{"formula": "Th7Ru3", "sg": "P6_3mc", "case": "paired Ru-on-Th and Th-on-Ru antisites, charge: 0", "xc": "DFT (r2SCAN)", "formation energy of a close antisite pair [eV]": 3.68}